DFT results

| Crystal | Symmetry | Theory | Result |
|---|---|---|---|
| Mo2S3Se | P2/m | PBE+D3(BJ) | unit-cell volume 214.3 Å³; number of atoms in the cell 12 |
| TaTlS₃ | Pnma | HSE06+D3 | unit cell volume (Z = 4) 439.6 Å³ |
| AlAgPdHf | F4̄3m | HISS | unit-cell volume (Z = 4) 271.0 Å³; volume per atom 16.94 Å³ |
| Zn₃Be₂Te₅ | R3m | r2SCAN+D4 | volume of the conventional unit cell (hexagonal axes, 30 atoms) 776.4 Å³ |
| AuCa₈As₅ | I4̄ | r2SCAN+rVV10 | unit cell volume (Z = 2) 707.3 Å³; volume per atom 25.26 Å³ |
| NiCo₃Nb₂Si₄ | C222 | SevenNet-0 (machine-learned potential) | conventional cell volume (Z = 2) 260.5 Å³ |
| Hf₃Si₃N₈ | C2 | PET-OMat-S (machine-learned potential) | cell volume (Z = 2) 332.0 Å³ |
| GaInNa₂Se₄ | I4̄ | r2SCAN | unit-cell volume (16 atoms) 454.4 Å³ |